First-principles data

NbRhSb in F-43m
functional: DFT-r2SCAN
total DOS at the Fermi energy calculated with SOC: 0.64 per eV per atom